DFT results

NbNiRuZn (space group I-4m2, #119)
functional: r2SCAN
bare conduction-electron plasma energy E_p: 4.37 eV
smallest principal Drude plasma energy ħω_p: 2.25 eV
lowest plasmon frequency: 15.02 eV
total solar absorptance of an opaque surface: 41 %
daylight transmission at 10 nm thickness: 13 %
width of the energy range where the principal components of Re ε differ in sign: 0.00 eV